## amorphous TiO2-Sc2O3-Ta2O5-Al2O3 (molar ratio 46.2:19.2:17.7:16.9)
r²SCAN+rVV10 results
remark: a learned potential made the glass
density (d): 4.992 g/cm^3
modulus of elasticity in tension: 114.039 GPa
mean cationic coordination number ⟨CN⟩: 5.529
mean bond length: 1.973 Å
formation energy relative to the pure elements: -3.322 eV/atom

## C7H12O10PbS (space group #2)
r²SCAN+rVV10 results
average atomic basin volume of lead from Bader analysis: 21.0 Å³
average atomic basin volume of hydrogen from Bader analysis: 2.9 Å³
average atomic basin volume of carbon from Bader analysis: 9.0 Å³
average atomic basin volume of oxygen from Bader analysis: 16.5 Å³
average atomic basin volume of sulfur from Bader analysis: 5.1 Å³

## Al2Ga5N4As3 (space group #44)
r²SCAN+rVV10 results
theoretical density: 5.290 g/cm^3
average distance from each atom to its closest neighbor: 2.082 Å
a-axis lattice constant: 3.508 Å
b: 3.552 Å
c: 34.44 Å
mean bond length between the Ga site and its 2 nearest neighbours: 2.040 Å

## NaCrGe2O6 (space group #15), at a temperature of 600 K
r²SCAN+U results
lattice thermal conductivity along the a axis: 2.1 W m-1 K-1
lattice thermal conductivity κ_l in the b direction: 2.4 W m-1 K-1
lattice thermal conductivity along the c axis: 3.0 W m-1 K-1

## La8As3P4 (space group #12)
r²SCAN+rVV10 results
d_NN(La–P): 2.95 Å
d_NN(La–As): 3.03 Å

## KBi(CO3)2 (space group #15)
DFT-r2SCAN results
splitting of the top two valence bands: 0.00 eV

## Ca2Ir4InSn3 (space group P-4m2)
DFT-r2SCAN results
ΔE_f: -0.49 eV/atom

## ordered Mg0.75Zn0.25O (space group #8)
DFT-r2SCAN results
electron effective mass m*: 0.34 mₑ

## V5Ga3 (space group #69)
DFT-PBEsol results
density of states within about 0.4 eV of the Fermi energy: 0.676 states/eV per atom

## Zr2Cr30P19 (space group #174)
DFT-r2SCAN results
net magnetic moment μ: 0.00 μB per atom

## CsBeI3 (space group #12)
r²SCAN+rVV10 results
elastic modulus c11: 18.6 GPa
elastic modulus c12: 9.6 GPa
elastic modulus c13: 6.2 GPa
elastic modulus c22: 23.7 GPa
elastic modulus c23: 10.1 GPa
elastic modulus c33: 18.6 GPa

## antarcticite (CaCl2·6H2O), (0001) surface plane, terminated by Cl over 3 H, from the bulk band edges
DFT-HSE06 results
valence band maximum below the vacuum level: 9.17 eV

## S (space group #70)
r²SCAN+rVV10 results
E_above_hull: 86 meV atom⁻¹
cohesive energy: 2.99 eV/atom
theoretical density: 1.64 g/cm^3
experimental value: S (amorphous): density = 2.046 g/cm³; S (orthorhombic, Fddd): cohesive energy = 2.85 eV per atom

## Rb3K2InI6 (space group C2/m)
r²SCAN+rVV10 results
electron mass parallel to the b-axis: 0.31 mₑ
m_e* (3° from [001]): 0.84 mₑ
m_e* at 3° from the (100) plane normal: 15 mₑ

## Ca3Cu2O5 (space group #71), at a temperature of 600 K
DFT-r2SCAN results
force from third-order IFCs as % of that from second-order IFCs at classical thermal displacements: 22
percentage contribution of four-phonon processes to the scattering of heat-carrying phonons: 18
percentage of lattice thermal conductivity from wave-like tunnelling: 19

## ZrFe4Pt (space group #216)
DFT-r2SCAN results
net magnetization: 1.38 T
spin polarisation P(E_F): -63 %

## gamma-brass Co2Zn11
DFT-r2SCAN results
plasma frequency: 3.53 eV
rms electron group velocity at E_F: 4.61 ×10⁵ m/s
ρ·λ: 30.5 ×10⁻¹⁶ Ω m²
current spin polarization: 90 %

## CrS2 (space group R3m)
r²SCAN+rVV10 results
Cr RMS displacement per axis at 298 K: 0.076 Å
S RMS displacement per axis at 298 K: 0.083 Å

## α-MoB
DFT-HSE06 results
density of states within about 0.4 eV of the Fermi energy: 0.279 states/eV per atom

## La2AgAl7 (space group P-4m2)
DFT-r2SCAN results
absorptive part of the interband relative permittivity at 3 eV: 17
absorptive part of the interband relative permittivity at 5 eV: 7.1

## SrCuAgAs2 (space group #129)
DFT-r2SCAN results
computed band gap: 0.00 eV

## LiCaUF8 (space group #82), (101) surface plane, terminated by F over F and CaF and, on the other side, terminated by Li over F
r²SCAN+U results
average surface energy: 0.35 J/m²
half the trace of the mean surface stress tensor (tensile positive): -0.4 N/m

## ordered Ta0.2Nb0.8Rh (space group #123)
DFT-r2SCAN results
Ta 5d orbital occupancy per atom: 3.8
mean energy of the filled tantalum 5d states measured from the Fermi level: -2.74 eV
Nb 4d orbital occupancy per atom: 4.1
mean energy of the filled niobium 4d states measured from the Fermi level: -2.46 eV
Rh 4d orbital occupancy per atom: 8.2
mean energy of the filled rhodium 4d states measured from the Fermi level: -3.02 eV

## Ca2PdPt4Sb3 (space group #115)
DFT-r2SCAN results
principal EFG component V_zz at the Ca site: 0.94 ×10²¹ V/m²
EFG asymmetry parameter η at the Ca site: 0.47
absolute value of the nuclear quadrupole coupling constant of calcium: 0.926 MHz
highest zero-field quadrupole resonance frequency of the Ca nuclei: 0.194 MHz
principal EFG component V_zz at the Pd site: -0.65 ×10²¹ V/m²
EFG asymmetry parameter η at the Pd site: 0.00